[PET-OMat-S (machine-learned potential)] Si2CGe (R3m): volume of the conventional unit cell (hexagonal axes) = 184.0 Å³, number of atoms in the cell = 12
[DFT-r2SCAN] orthorhombic As3Au5CaNi (Pmn21, no. 31): unit cell volume = 1501 Å³, number of atoms in the cell = 80
[PET-OMat-S (machine-learned potential)] monoclinic ordered RbSn2Cl2.5Br2.5 (Cm, no. 8): volume of the conventional unit cell (32 atoms) = 1086 Å³
[PET-OMAD-S (machine-learned potential)] AsCuS2 (P3m1): cell volume (Z = 1) = 70.64 Å³
[r²SCANh] IrTa7Nb7ReO40 (P1): volume of the conventional unit cell = 990.1 Å³, number of formula units Z = 1
[DFT-r2SCAN] tetragonal F8Na2NpSr (I-4m2, no. 119): conventional cell volume = 343.7 Å³, number of atoms in the cell = 24
[r²SCAN+rVV10] CoCl3 (P-31m): unit cell volume = 161.0 Å³, number of formula units Z = 2
[GAM] monoclinic ordered Pt5In2.5Ga0.5 (P2/m, no. 10): cell volume V (16 atoms) = 275.2 Å³
[DFT-r2SCAN] Li3Al2 (R-3m): cell volume V (hexagonal axes) = 242.4 Å³, number of atoms in the cell = 15
[DFT-PBEsol] tetragonal FeGaMo (I4mm, no. 107) (remark: doubtful): cell volume = 77.10 Å³, number of formula units Z = 2
[AM05] rhombohedral C3Ge2Si5 (R3m, no. 160): cell volume V (hexagonal axes) = 463.4 Å³, number of atoms in the cell = 30
[DFT-HSE06] trigonal ordered GaAs0.5Sb0.5 (P3m1, no. 156): unit cell volume (8 atoms) = 206.8 Å³